[DFT (r2SCAN)] Li4 S4 Sn1 (space group #121): single-crystal elastic constant C33 = 23.03 GPa, single-crystal elastic constant C44 = 12.74 GPa, Poisson's ratio (Hill) = 0.273, speed of sound (longitudinal, polycrystalline) = 4.152 km/s, shear sound speed (polycrystalline) = 2.320 km/s, θD from the mean sound velocity = 275.0 K
[DFT-PBEsol] CaPb4Se4S (space group I4/m): single-crystal elastic constant C33 = 137.8 GPa, single-crystal elastic constant C44 = 17.69 GPa, maximum phonon frequency at Γ (simulation cell) = 193.1 cm⁻¹, ΔE_mix vs. I4/m CaPb4S5 and I4/m CaPb4Se5 = 4.036 meV/atom, Poisson's ratio (Hill) = 0.269, speed of sound (longitudinal, polycrystalline) = 3.577 km/s
[r²SCANh] α-Al2O3 (space group R-3c): single-crystal elastic constant C33 = 517 GPa, single-crystal elastic constant C44 = 154 GPa, single-crystal elastic constant C66 = 172 GPa [experiment: C33 498 GPa (trigonal, single crystal, 298 K, adiabatic), C44 146 GPa (sapphire (corundum), 298 K), C66 167 GPa (trigonal, single crystal)]
[DFT-PBEsol] As1 O6 Sb1 Sr1 (space group #149): single-crystal elastic constant C33 = 121.5 GPa, single-crystal elastic constant C44 = 43.59 GPa, Poisson's ratio (Hill) = 0.289, speed of sound (longitudinal, polycrystalline) = 5.887 km/s, shear sound speed (polycrystalline) = 3.207 km/s, θD from the mean sound velocity = 446.6 K
[DFT-PBEsol] As1 Ni2 P1 Rh2 (space group #99): single-crystal elastic constant C33 = 412.9 GPa, single-crystal elastic constant C44 = 83.40 GPa, Drude plasma energy ħω_p averaged over directions = 3.253 eV, basal-plane Drude plasma energy ħω_p = 3.434 eV, intraband plasma energy for polarisation parallel to the c axis = 2.859 eV, ρ × λ (directional average) = 29.53 10⁻¹⁶ Ω m²
[DFT-PBEsol] CaSnO3 (space group R-3): single-crystal elastic constant C33 = 173.4 GPa, single-crystal elastic constant C44 = 57.00 GPa, Poisson's ratio (Hill) = 0.309, speed of sound (longitudinal, polycrystalline) = 6.375 km/s, shear sound speed (polycrystalline) = 3.351 km/s, θD from the mean sound velocity = 470.0 K [experiment: CaSnO3 (orthorhombic, Pnma): longitudinal speed of sound 6.97 km/s (polycrystal); CaSnO3 (perovskite structure, Pnma): transverse speed of sound 3.87 km/s (polycrystal)]
[DFT-PBEsol] Al2 W5 (space group #166): single-crystal elastic constant C33 = 458.6 GPa, single-crystal elastic constant C44 = 45.73 GPa, Poisson's ratio (Hill) = 0.346, speed of sound (longitudinal, polycrystalline) = 4.682 km/s, shear sound speed (polycrystalline) = 2.273 km/s, θD from the mean sound velocity = 305.7 K
[hybrid DFT (HSE06)] Pt3 V2 (space group #139): single-crystal elastic constant C33 = 442.0 GPa, single-crystal elastic constant C44 = 130.0 GPa, Poisson's ratio (Hill) = 0.292, speed of sound (longitudinal, polycrystalline) = 5.241 km/s, shear sound speed (polycrystalline) = 2.841 km/s, θD from the mean sound velocity = 390.9 K
[hybrid DFT (HSE06)] As2 S1 Sc3 (space group #164): single-crystal elastic constant C33 = 163.8 GPa, single-crystal elastic constant C44 = 77.47 GPa, Poisson's ratio (Hill) = 0.220, speed of sound (longitudinal, polycrystalline) = 6.359 km/s, shear sound speed (polycrystalline) = 3.811 km/s, θD from the mean sound velocity = 466.8 K
[AM05] pyrite FeS2 (space group #205): single-crystal elastic constant C33 = 460 GPa, single-crystal elastic constant C44 = 126 GPa, single-crystal elastic constant C66 = 126 GPa [experiment: C44 105.4 GPa (pyrite, single crystal, 298 K)]
[hybrid DFT (HSE06)] Tl2O6BrCl (space group R3m): single-crystal elastic constant C33 = 9.95 GPa, single-crystal elastic constant C44 = 6.73 GPa, Poisson's ratio (Hill) = 0.271, speed of sound (longitudinal, polycrystalline) = 2.012 km/s, shear sound speed (polycrystalline) = 1.128 km/s, θD from the mean sound velocity = 139.3 K
[DFT-PBEsol] Al1 Ir3 Ti2 (space group #123): single-crystal elastic constant C33 = 371.2 GPa, single-crystal elastic constant C44 = 107.6 GPa, Poisson's ratio (Hill) = 0.304, speed of sound (longitudinal, polycrystalline) = 5.402 km/s, shear sound speed (polycrystalline) = 2.865 km/s, θD from the mean sound velocity = 393.6 K